Computed values

Q: What does r2SCAN give for CuNi₄InSe₈ (No. 216)?
A: The magnetic moment on the copper atom is -0.08 μB, the magnetic moment on the nickel atom is 0.92 μB and the magnetic moment on the indium atom is 0.03 μB.

Q: What does r2SCAN give for LaHf2Fe9 (R-3m)?
A: The magnetic moment on the lanthanum atom is -0.30 μB and the magnetic moment on the hafnium atom is -0.65 μB.

Task: estimate the r2SCAN+U+rVV10 result for NaAg₂CuCl₅ (No. 36).
Answer: magnetic moment on the copper atom 0.48 μB

Q: What does r2SCAN give for CuMn5Se8 (F-43m)?
A: The magnetic moment on the copper atom is -0.16 μB.